DFT results

Ni5Rh2Pt5 (space group C2/m) was studied in DFT (r2SCAN), where its energy above the ground-state hull equals 33 meV atom⁻¹, its cohesion energy equals 5.29 eV per atom, its N(EF) equals 0.92 per eV per atom, its band value of the electronic specific heat coefficient equals 26.0 mJ/(mol K²), its ρ_calc equals 15.31 g/cc and its formation enthalpy with spin-orbit coupling equals -0.073 eV per atom.